{"compound": "FeNiSi2", "space_group": "P21", "method": "r2SCAN", "ΔEf [eV atom⁻¹]": -0.39}
{"compound": "CsCN3O6", "space_group": "P21/c", "system": "(001) surface, ending in O (out of NO) over N (out of NO), O, NO, O, CsC, O, N, 2 O, N, O, CsC, O, NO, O, NO, NO and O, from the bulk band edges", "method": "HSE06", "surface electron affinity χ [eV]": 4.03}
{"compound": "CsTlPuCl6", "space_group": "Cc", "method": "r2SCAN+U", "Pu spin moment magnitude (with SOC) [μB]": 3.67, "total spin moment (SOC included) [μB per formula unit]": 3.86}
{"compound": "tetragonal LaMnTiSn₂", "space_group": "I-4m2", "method": "r2SCAN", "remark": "doubtful", "magnetic moment [μB per atom]": 0.43}
{"compound": "KSmP2S6", "space_group": "P21", "system": "at 600 K", "method": "r2SCAN", "cubic anharmonic force as a percentage of the harmonic force at classical thermal displacements": 23, "4ph percentage of the scattering rate of heat-carrying modes": 13, "percentage contribution of tunneling to thermal conductivity": 29}
{"compound": "AlGeTe3", "space_group": "P-31m", "system": "at 600 K", "method": "r2SCAN+rVV10", "intragrain lattice thermal conductivity along a for a grain size of 100 nm [W/mK]": 1.9, "b-axis κph within one 100 nm crystallite [W/mK]": 1.9, "lattice thermal conductivity along the c axis within a single 100 nm grain [W/mK]": 0.34}
{"compound": "Ca3Ga4Ge2", "space_group": "C2/m", "system": "(100) surface, ending in Ga over Ga", "method": "r2SCAN", "workfunction [eV]": 3.95}
{"compound": "amorphous SiO₂", "system": "Znᵢ, site-averaged", "method": "HSE06", "remark": "this method missed its lab check; a learned potential made the glass; HSE06 spreads holes too much in silica", "unrelaxed charge transition level from E_VBM, 0 → +1 in the 0 geometry [eV]": 2.12, "vertical (Franck–Condon) 0 → +1 transition level below the CBM [eV]": 5.37}
{"compound": "monoclinic Ag₂PbGaF₈", "space_group": "P2/m", "method": "r2SCAN", "mean Ag spin moment together with the spin it induces in its surroundings [μB]": 0.50}
{"compound": "orthorhombic Mg₃Pd₃Au₂", "space_group": "Pmmm", "method": "r2SCAN", "mean ε2 over 800–2500 nm (interband only, no Drude term)": 36}
{"compound": "orthorhombic LiNiPt₂", "space_group": "Cmmm", "method": "r2SCAN", "atomic volume [Å³/atom]": 13.0}
{"compound": "monoclinic La₂ZnPdO₆", "space_group": "P2₁/c", "system": "holes", "method": "r2SCAN+SOC", "S at carrier concentration 1e+18 cm⁻³ and T = 600 K [uV/K]": 765, "S at carrier concentration 1e+19 cm⁻³ and T = 600 K [uV/K]": 567, "S at carrier concentration 1e+20 cm⁻³ and T = 600 K [uV/K]": 370, "S at carrier concentration 1e+21 cm⁻³ and T = 600 K [uV/K]": 184}
{"compound": "tetragonal Mn₃CTe", "space_group": "P-4m2", "method": "r2SCAN", "modulus of rigidity [GPa]": 43, "Young's modulus [GPa]": 108}
{"compound": "monoclinic K₄Be₃O₅", "space_group": "C2/c", "method": "r2SCAN", "position of the strongest infrared absorption band [cm^-1]": 778, "intensity of the strongest infrared line [km/mol]": 1436, "sum of IR intensities [km/mol]": 5868, "largest ωLO among the polar modes [cm^-1]": 1204}
{"compound": "W(111) [Im-3m] on top of YOF(0001) [R-3m]", "method": "r2SCAN+rVV10", "shortest film–substrate distance [Å]": 2.28, "interface dipole potential [eV]": 1.33}
{"compound": "monoclinic CsRbScInO₄", "space_group": "P2/m", "method": "r2SCAN", "ΔEf [eV atom⁻¹]": -2.25}
{"compound": "tetragonal Cd₂SnS₄", "space_group": "I-42m", "method": "PET-OMat-S (machine-learned potential)", "atomic volume [Å³/atom]": 27.8}
{"compound": "orthorhombic Rb₂PO₃F", "space_group": "Pnma", "system": "holes", "method": "HSE06+SOC", "remark": "The holes are so heavy that they may hop rather than move in bands, which the calculation assumes", "S at carrier concentration 1e+18 cm⁻³ and T = 300 K [uV/K]": 716, "S at carrier concentration 1e+19 cm⁻³ and T = 300 K [uV/K]": 518, "S at carrier concentration 1e+20 cm⁻³ and T = 300 K [uV/K]": 320, "S at carrier concentration 1e+21 cm⁻³ and T = 300 K [uV/K]": 129}
{"compound": "orthorhombic Hf₂ZrIrCu₂Al₃", "space_group": "Amm2", "method": "r2SCAN", "product of resistivity and electron mean free path along the least favourable axis [×10⁻¹⁶ Ω m²]": 21.4}
{"compound": "triclinic SrCdSn₂Cl₈", "space_group": "P-1", "method": "r2SCAN+rVV10", "ΔEf [eV atom⁻¹]": -1.64}
{"compound": "tetragonal YbAuGaAl₂", "space_group": "I4mm", "method": "r2SCAN", "wavelength of the dip in reflectivity [nm]": 610, "dip reflectance [%]": 49}
{"compound": "monoclinic CrCo₃Ni₂", "space_group": "C2/m", "method": "r2SCAN", "magnetic moment at the Cr site [μB]": -2.73}
{"compound": "monoclinic Cs₃Rb₂NpO₆", "space_group": "C2/m", "method": "HSE06", "calculated Eg [eV]": 3.25}
{"compound": "rhombohedral FeCo₃Sb₁₂", "space_group": "R-3", "method": "r2SCAN", "Fe spin moment magnitude (with SOC) [μB]": 1.45}
{"compound": "ZrC on CdS(10-10)", "method": "r2SCAN", "areal energy density of the interface [J m⁻²]": -0.545}
{"compound": "orthorhombic CsBaCoF₆", "space_group": "Imma", "method": "r2SCAN+U", "energy above the hull (EAH) [meV/atom]": 31, "density ρ [g/cm³]": 4.36}
{"compound": "Y6MoO12", "space_group": "R-3", "system": "electrons", "method": "r2SCAN+SOC", "remark": "The electrons are so heavy that they may hop rather than move in bands, which the calculation assumes", "S at carrier concentration 1e+18 cm⁻³ and T = 300 K [uV/K]": -739, "S at carrier concentration 1e+19 cm⁻³ and T = 300 K [uV/K]": -541, "S at carrier concentration 1e+20 cm⁻³ and T = 300 K [uV/K]": -342, "S at carrier concentration 1e+21 cm⁻³ and T = 300 K [uV/K]": -136}
{"compound": "monoclinic Ca₇Zn₁₆GeSb₁₆", "space_group": "C2/m", "system": "(100) slab", "method": "r2SCAN", "specific surface energy [J m⁻²]": 0.33}
{"compound": "orthorhombic CaRuCuSi₂", "space_group": "F222", "system": "I-4m2 ordering", "method": "AM05", "density of states within about 0.4 eV of the Fermi energy [states/eV per atom]": 0.547}
{"compound": "monoclinic Ca₂RhZnO₆", "space_group": "C2/m", "system": "at a pressure of 2.5 GPa", "method": "LAK", "maximum site-projected spin moment [μB]": 1.456}
{"compound": "HfRu(100) [Pm-3m] on top of Cu₂CdSiSe₄(010) [Pmn2₁]", "method": "r2SCAN+rVV10", "remark": "this method failed a lab check: work of separation", "W_sep [J m⁻²]": 2.36}
{"compound": "monoclinic YZr₅N₆", "space_group": "C2/m", "method": "r2SCAN+rVV10", "density ρ [g/cm³]": 7.06, "formation energy ΔEcp relative to the most competing phases [meV/atom]": 22, "energy of cohesion [eV atom⁻¹]": 7.27, "DOS at the Fermi level [per eV per atom]": 0.30}